crystal; symmetry; system; method; calculated band-gap energy [eV]; lab value
rock-salt YN; Fm-3m; -; PBE0; 1.73; band gap 1.5 eV
Al5As2Sb3; Cm; (010) surface, 4.2 Å film; rev-vdW-DF2; 1.67; -